We ran r²SCAN on La₄Ir₂Cu (C2/m) and found that its shear modulus G is 16.9 GPa, its Young's modulus E is 45.7 GPa, its Poisson ratio is 0.35, its calculated density is 8.21 g cm⁻³, its bulk modulus B is 50.3 GPa and its universal anisotropic index is 0.29.